- B3 Pt4 (space group C2/c): r²SCAN ΔEf -0.18 eV/atom
- Cu2 Te3 Zr1 (space group P21/m): r²SCAN+rVV10 ΔEf -0.57 eV/atom